Simulation summary

WCdRa<sub>2</sub>O<sub>6</sub> (Fm-3m)
functional: DFT (r2SCAN)
electron density of states mass: 3.8 m_e
effective density of conduction states at 300 K: 1.8e+20 per cm³
distance to the next conduction band: 0.56 eV
hole mass: 1.0 m_e
hole density of states mass: 8.7 m_e
effective density of valence states at 300 K: 6.4e+20 per cm³

LuGeSe3 (P-31m)
functional: r2SCAN+rVV10
bulk modulus: 29 GPa

Mg<sub>3</sub>Zn<sub>3</sub>Se<sub>2</sub>Te<sub>4</sub> (Cm)
functional: DFT (r2SCAN)
theoretical band gap: 1.93 eV

InNa<sub>3</sub>Br<sub>6</sub> (P-31c)
functional: r2SCAN+rVV10
mean Bader charge (Na): 0.88 e
mean Bader charge (In): 1.54 e
mean Bader charge (Br): -0.69 e